Q: What does PBEsol give for Fe3As2O8 in P-1?
A: The volume is 12.3 Å³ per atom.

Task: estimate the HSE06 with spin–orbit coupling result for CaSn5Te6 in C2/m.
Answer: intrinsic Seebeck coefficient at 300 K with DOS scattering 188 uV/K, intrinsic Seebeck coefficient at 600 K with DOS scattering 153 uV/K and intrinsic Seebeck coefficient at 900 K with DOS scattering 107 uV/K

Task: estimate the r²SCAN result for the (010) surface of Li2Mn2GeO5 in Imm2.
Answer: γ_surf 0.69 J m-2

Q: What does r2SCAN with spin–orbit coupling give for n-type conduction in Ba2La3Si3O12F in P63/m (remark: The electrons are so heavy that they may hop rather than move in bands, which the calculation assumes)?
A: The peak relaxation-time-normalized power factor at 300 K is 0.72 ×10¹⁰ W/(m K² s), the peak relaxation-time-normalized power factor at 600 K is 0.93 ×10¹⁰ W/(m K² s) and the peak relaxation-time-normalized power factor at 900 K is 0.84 ×10¹⁰ W/(m K² s).

Task: estimate the r²SCAN result for CaYAg6 in C2/m.
Answer: ε_2^inter(3 eV) 5.3 and ε_2^inter(5 eV) 5.5

Task: estimate the r2SCAN+U result for CaNi2O4 in Pbcm.
Answer: ΔE_f -1.65 eV atom⁻¹

Task: estimate the r²SCAN result for Ir2NbGa in P4/mmm.
Answer: electric field gradient asymmetry η at the niobium nucleus 0.00, principal component of the electric field gradient at the gallium site -1.92 ×10²¹ V/m² and electric field gradient asymmetry η at the gallium nucleus 0.00

Task: estimate the HSE06 result for Mg2AgO6I in R3.
Answer: lowest photon energy hν with α ≥ 10 μm⁻¹ 5.302 eV, reflectance R at λ = 589 nm 9.977 %, refractive index at 589 nm 1.923, optical extinction coefficient at a wavelength of 589 nm 0.000, refractive index at 193 nm 2.071 and optical extinction coefficient at a wavelength of 193 nm 0.344

Q: What does r2SCAN+rVV10 give for amorphous B80C20 (ρ = 1.972 g/cm³) (remark: a learned potential made the glass; this method failed its lab check; its conductivities tend to be low)?
A: The thermal conductivity (Allen-Feldman, 300 K) is 1.36 W/(m·K) and the thermal diffusivity (300 K) is 0.607 mm²/s.

Task: estimate the r²SCAN result for Ca2PtTe4O10Cl2 in P-1.
Answer: nearest-neighbour bond length d(Te–O) 1.84 angstrom, nearest-neighbour bond length d(Pt–O) 2.02 angstrom, nearest-neighbour bond length d(Ca–O) 2.27 angstrom and nearest-neighbour bond length d(Te–Cl) 2.84 angstrom

Task: estimate the r²SCAN result for amorphous In47Zn27Zr16Ga10 oxide (remark: a learned potential made the glass).
Answer: ε(0) 17.0

Task: estimate the r²SCAN result for CoNiZn4 in Cmmm.
Answer: (ρλ)_max (worst transport axis) 25.9 ×10⁻¹⁶ Ω m²

Task: estimate the r²SCAN result for TiPdZn6 in Amm2.
Answer: electronic density of states at the Fermi level N(E_F) 0.33 per eV per atom

Task: estimate the r²SCAN result for KBeUS4 in P21/m.
Answer: hole mass along the b-axis 0.21 m₀, a-axis hole effective mass 0.31 m₀ and out-of-plane hole effective mass (⊥ ab) 9.9 m₀

Task: estimate the HSE06 result for O vacancy in Rb2TbYO4 in P-3m1 (site 2d at 1/3 2/3 0.59) (remark: further charges may be stable; 4f levels left out).
Answer: charge-state transition level (+2/+1) referenced to the VBM 2.56 eV, charge-state transition level (+2/+1) under the CBM 2.74 eV, charge-state transition level (+1/0) referenced to the VBM 4.09 eV and donor ionization energy (+1/0) 1.21 eV

Q: What does r²SCAN give for CsAgAuTaTe4 in Ama2?
A: The volume is 36.6 Å³ per atom.

Task: estimate the PBEsol result for GaSi2Ge in R3m.
Answer: softest optical mode frequency at q = 0 (negative if unstable) 113.0 cm-1, e-ph resistivity at 300 K (I ∥ ab) 28.81 μΩ cm, c-axis resistivity due to electron-phonon scattering at 300 K 13.96 μΩ cm, EPC constant λ 1.417 and mean free path of electrons at 300 K 3.889 nm

Q: What does r²SCAN give for RbHB2P2O9 in P21/c (at T = 300 K)?
A: The median speed of heat-carrying phonons is 1.6 km s⁻¹.

Q: What does r2SCAN+U give for MnV(PO4)2 in P1?
A: The K/μ is 2.57, the longitudinal sound velocity is 7.86 km s⁻¹, the shear wave velocity is 3.98 km s⁻¹, the Debye velocity is 4.46 km s⁻¹, the Debye temp. is 577 K and the theoretical minimum κ_L is 1.7 W/(m·K).

Task: estimate the HSE06 with spin–orbit coupling result for a ZnO/Mg0.25Cd0.25Zn0.5O heterostructure on a (10−10) ZnO substrate.
Answer: CBO (Mg0.25Cd0.25Zn0.5O relative to ZnO) -0.228 eV, calculated band gap E_g of ZnO 2.47 eV and calculated band gap E_g of Mg0.25Cd0.25Zn0.5O 2.47 eV

Q: What does r2SCAN+rVV10 give for Ni2In9 in P6/mmm?
A: The volume is 24.8 Å³ per atom.

Task: estimate the rVV10 result for an isolated sheet of ScInS3 in Cmc21 (layer count 2).
Answer: energy of cleavage 0.37 J m-2

Q: What does r2SCAN with HSE06 band edges give for N on P's site in zinc-blende BP in F-43m (in the growth that favours it most)?
A: The formation energy ΔE_f with the Fermi level at the center of the bandgap is 3.09 eV.

Task: estimate the r2SCAN+rVV10 result for KTmTe2 in R-3m.
Answer: nearest-neighbour bond length d(Tm–Te) 3.05 angstrom and nearest-neighbour bond length d(K–Te) 3.47 angstrom